With r2SCAN, we obtain for amorphous Ta63La37 oxide (remark: a learned potential made the glass) a low-frequency dielectric constant of 22.340. With r2SCAN, we obtain for amorphous Ge31S36Se33 (remark: a learned potential made the glass) a low-frequency dielectric constant of 6.703. With r2SCAN, we obtain for a-Al-Ca-P-O (cation ratio Al:Ca:P = 65:19:16) (remark: a learned potential made the glass) a low-frequency dielectric constant of 7.944. Calculations on amorphous Al66Ta20Hf14 oxide with r2SCAN (remark: a learned potential made the glass) yield a low-frequency dielectric constant of 12.905. Calculations on a-Al$_{29.2}$Ba$_{16.3}$Si$_{2.4}$O$_{26.6}$N$_{25.5}$ with r2SCAN (remark: a learned potential made the glass) yield a low-frequency dielectric constant of 12.584. Calculations on amorphous germanium-arsenic-selenium (44 at.% Ge, 21 at.% As and 35 at.% Se) with r2SCAN (remark: a learned potential made the glass) yield a low-frequency dielectric constant of 17.963. Calculations on a-Si$_{30.3}$Zr$_{5.9}$B$_{3.2}$O$_{27.3}$N$_{33.3}$ with r2SCAN (remark: a learned potential made the glass) yield a low-frequency dielectric constant of 8.709. With r2SCAN, we obtain for a-HZO (Hf:Zr = 83:17) (remark: a learned potential made the glass) a low-frequency dielectric constant of 19.467.